DFT results

CoV3Hf2 (R-3m); optPBE-vdW; volume of the unit cell (hexagonal axes, 18 atoms): 281.9 Å³; volume per atom: 15.66 Å³
Ti2PbO5 (Pmmn); r²SCAN+rVV10; volume of the unit cell (16 atoms): 205.3 Å³; volume per atom: 12.83 Å³
VCuCsN2 (P-4m2); PBEsol; volume of the unit cell: 83.34 Å³; number of atoms in the cell: 5
Fe2Pt3Ni3 (P4mm); PET-OMat-S (machine-learned potential); volume of the unit cell (Z = 1): 104.3 Å³
K3CoO4 (Pmma); r²SCAN+U; volume of the unit cell: 310.7 Å³; number of formula units Z: 2
Cd3Y (Fm-3m); r2SCAN; volume of the unit cell: 362.6 Å³; number of atoms in the cell: 16
MnSr3N3 (P6_3/m); r2SCAN (remark: doubtful); volume of the unit cell (Z = 2): 266.3 Å³
BiCa3Ba3Sb2H3 (R32); HSE06; volume of the unit cell (hexagonal axes, Z = 3): 1040 Å³; volume per atom: 28.88 Å³
HfV2C2 (R-3m); HSE06; volume of the unit cell (hexagonal axes): 170.8 Å³; number of atoms in the cell: 15
H4SnNBr3 (R3); HSE06; volume of the unit cell (hexagonal axes): 638.9 Å³; number of formula units Z: 3; volume per atom: 23.66 Å³
NiRaS2 (Cmcm); r²SCAN+U; volume of the unit cell: 408.6 Å³; number of formula units Z: 4; volume per atom: 25.54 Å³
PbZr3O8 (C222); SevenNet-l3i5 (machine-learned potential); volume of the unit cell: 365.9 Å³; number of atoms in the cell: 24
K2Cs2OAt2 (I4/mmm); r²SCAN+rVV10; volume of the unit cell: 569.3 Å³; number of formula units Z: 2
Pb3Ca5Sr (Imm2); r2SCAN; volume of the unit cell (Z = 2): 677.2 Å³
SiSn (P6_3mc); GFN1-xTB (tight binding); volume of the unit cell (4 atoms): 109.9 Å³
GaFeZr (Imma); r2SCAN; volume of the unit cell: 190.6 Å³; number of formula units Z: 4
Ga2AlP2As (Imm2); PET-OMAD-S (machine-learned potential); volume of the unit cell: 252.3 Å³; number of formula units Z: 2
ZrSc2YN4 (P2/m); r2SCAN; volume of the unit cell: 98.40 Å³; number of atoms in the cell: 8
pyrite-type TiO2 (Pa-3); PBEsol; volume of the unit cell: 114.0 Å³; number of formula units Z: 4; volume per atom: 9.498 Å³
C8H6Se2 (P2_1/c); HSE06+D3(BJ); volume of the unit cell (32 atoms): 383.2 Å³; volume per atom: 11.97 Å³
Pd12SnBi3 (P4/mmm); r2SCAN; volume of the unit cell (Z = 1): 271.4 Å³
Ti2Sc3GeSi4 (Cmcm); PBE; volume of the unit cell: 680.8 Å³; number of atoms in the cell: 40
Ga4AgNi (P4/mmm); PBEsol; volume of the unit cell (6 atoms): 99.69 Å³; volume per atom: 16.62 Å³
Rh3CuH (P-3m1); r2SCAN; volume of the unit cell: 334.5 Å³; number of formula units Z: 6
TaNbSb2 (Imm2); MACE-MPA-0 (machine-learned potential); volume of the unit cell: 172.2 Å³; number of formula units Z: 2
Nb2Mo (P4/mmm); HSE06; volume of the unit cell (Z = 2): 101.3 Å³
PtTe2S6 (C2/m); r²SCAN+rVV10; volume of the unit cell: 430.2 Å³; number of atoms in the cell: 18
C13H11N3O2 (P-1); r²SCAN+rVV10; volume of the unit cell: 538.2 Å³; number of atoms in the cell: 58
Mo3W (R-3m); EAM (force field); volume of the unit cell (hexagonal axes, 12 atoms): 189.0 Å³
Re2MoTi (Fm-3m); PBEsol; volume of the unit cell: 236.8 Å³; number of formula units Z: 4
SrSe2 (C2/c); PET-OMat-S (machine-learned potential); volume of the unit cell (Z = 4): 361.8 Å³
V5RuSi2 (P-4m2); PBEsol; volume of the unit cell: 99.99 Å³; number of formula units Z: 1